Computed values

According to r2SCAN+rVV10, tetragonal Cu2MgSnTe4 (space group I-42m) has a density of 5.48 g/cm³, an energy above competing phases of 28 meV/atom and a cohesive energy of 3.28 eV/atom.

According to r2SCAN+rVV10 with HSE06 band edges, an In dopant on a Cd site in orthorhombic Cd2ZnTe2Se (space group Cmc21) (growth conditions giving the lowest defect formation energy) (remark: further charges may be stable) has a formation energy with Fermi level in mid gap of 0.07 eV.

According to r2SCAN+U and HSE06, CaInVF6 (space group P312) has a highest polar longitudinal frequency of 563 cm-1.

At the rSCAN level, trigonal Pb3HfMn2O9 (space group P-3m1) shows a computed smallest direct gap of 1.553 eV.